DFT results

SCAN+rVV10 gives Ti2TaCu6 (space group P6/mmm) a volume of the conventional unit cell (Z = 1) of 115.9 Å³.
r2SCAN+rVV10 predicts that Ac2TmCs3Se6 (space group C2/m, no. 12) has a volume of the conventional unit cell (24 atoms) of 857.3 Å³ and a volume per atom of 35.72 Å³.
vdW-DF-cx gives PdRuNb (space group P63/mmc, no. 194) a volume of the conventional unit cell of 91.62 Å³ and a number of atoms in the cell of 6.
r²SCAN gives Ba(O2)F (space group Cm) a volume of the conventional unit cell of 134.2 Å³ and a number of atoms in the cell of 8.